DFT results

Q: What does SevenNet-l3i5 (machine-learned potential) give for tetragonal YCuTl5 (space group #123) (cell parameters taken from YCuIn5)?
A: The lowest optical phonon frequency at Γ (imaginary shown as negative) is 39.85 cm⁻¹.

Q: What does r2SCAN+rVV10 with HSE06 band edges give for a vacant sulfur site in orthorhombic BaLaAuSeS2 (space group #63) (remark: further charges may be stable)?
A: The ZPL position for electron capture by a center of charge +2 is 1.68 eV, the Franck–Condon relaxation energy on electron trapping by the +2 charge state is 0.82 eV, the ⟨ħω⟩ (e⁻ capture, initial q = +2) is 13 meV, the Huang–Rhys factor S (lower bound, electron capture, q = +2) is 62.8, the classical electron capture barrier ΔEb (initial charge +2) is 0.22 eV and the luminescence band maximum for radiative capture of an electron by the defect with charge +2 is 0.86 eV.

Q: What does r2SCAN give for the chalcopyrite MgSnSb2 (100) surface?
A: The specific surface energy is 0.52 J/m².

Q: What does HSE06 give for a chromium interstitial defect in 4H-carborundum?
A: The (3+/2+) CTL above the VBM is 0.47 eV, the (3+/2+) CTL below the CBM is 2.67 eV, the (2+/+) CTL above the VBM is 1.15 eV, the (2+/+) CTL below the CBM is 1.99 eV, the (+/0) CTL above the VBM is 2.44 eV and the (+/0) CTL below the CBM is 0.70 eV.

Q: What does r2SCAN give for the orthorhombic Ca3Pt4Al7 (010) surface (space group #71)?
A: The r2SCAN E_ads(N2, molecular) is -1.49 eV.

Task: estimate the r2SCAN+rVV10 result for tetragonal Ba4MnAs4 (space group #137).
Answer: density of states at the Fermi level 0.36 per eV per atom

Task: estimate the r2SCAN result for tetragonal Ca2Ir4GeSi3 (space group #115).
Answer: C11 220 GPa, C12 143 GPa, C13 130 GPa, C33 220 GPa, C44 51.2 GPa and C66 76.0 GPa

Task: estimate the r2SCAN+rVV10 shifted to the HSE06 gap result for orthorhombic Rb2Ag2ZrS4 (space group #21).
Answer: energy at which direct absorption first reaches 1 per micrometre 3.46 eV, calculated offset of the absorption onset above the band gap 0.50 eV, energy at which direct absorption first reaches 10 per micrometre 3.84 eV, direct optical absorption coefficient α at λ = 589 nm 0.00 per μm and ideal solar conversion efficiency of a 0.5 micron thick PV cell without phonon-assisted absorption 1.2 %

Task: estimate the r2SCAN+U result for the monoclinic CuNiO2 (100) surface (space group #12).
Answer: H adsorption energy at an anion site -0.15 eV

Task: estimate the r2SCAN result for orthorhombic MoNiP2 (space group #62).
Answer: absolute value of the nuclear quadrupole coupling constant of nickel 12.3 MHz and highest nuclear quadrupole resonance frequency of nickel 6.48 MHz

Task: estimate the PET-OMAD-S (machine-learned potential) result for Ca2MgTl4Al2 (space group P-1) (P-1 order with 33% unlike pairs).
Answer: atomic volume 24.6 Å^3/atom

Q: What does r2SCAN with HSE06 band edges give for Pd on Zn's site in ZnPdF6 (space group R-3) (remark: further charges may be stable)?
A: The ZPL position for electron capture by a center of charge +1 is 2.02 eV, the Franck–Condon relaxation energy on electron trapping by the +1 charge state is 0.51 eV, the ⟨ħω⟩ (e⁻ capture, initial q = +1) is 54 meV, the Huang–Rhys factor S (lower bound, electron capture, q = +1) is 9.5, the classical electron capture barrier ΔEb (initial charge +1) is 1.12 eV and the luminescence band maximum for radiative capture of an electron by the defect with charge +1 is 1.51 eV.

Task: estimate the r2SCAN + spin-orbit coupling result for rhombohedral Ge4Te3Se (space group #160) (remark: The undoped crystal's own electrons and holes change the coefficient by 10 μV/K or more up to 10¹⁹ per cm³ at 600 K and up to 10²⁰ at 900 K, and the second set's often at heavier doping and lower temperature too. Those values hang on the gap, and on giving electrons and holes the same relaxation time. r2SCAN usually makes a gap too narrow. HSE06 gives these bands a gap of 0.42 eV).
Answer: intrinsic Seebeck coefficient at 300 K 173 μV/K, intrinsic Seebeck coefficient at 600 K 138 μV/K and intrinsic Seebeck coefficient at 900 K 115 μV/K

Task: estimate the r2SCAN + spin-orbit coupling result for tetragonal Ra(OH)Cl·2H2O (space group #129).
Answer: spin splitting of the valence band 0.00 meV, linear-in-k valence-band spin-splitting parameter 0.00 eV Å, magnitude of the conduction-band spin splitting 0.00 meV and conduction-band spin-splitting coefficient α 0.00 eV Å

Q: What does r2SCAN give for tetragonal Rh3IrZn2 (space group #123)?
A: The imaginary part of the dielectric constant due to interband transitions at 0.5 eV is 134, the imaginary part of the dielectric constant due to interband transitions at 0.75 eV is 76, the imaginary part of the dielectric constant due to interband transitions at 1 eV is 61, the imaginary part of the dielectric constant due to interband transitions at 1.25 eV is 53, the imaginary part of the dielectric constant due to interband transitions at 1.5 eV is 39 and the imaginary part of the dielectric constant due to interband transitions at 2 eV is 29.

Task: estimate the r2SCAN and r2SCAN+rVV10 result for trigonal CaMg5Sb4 (space group #164).
Answer: highest polar longitudinal optical phonon frequency 268 cm⁻¹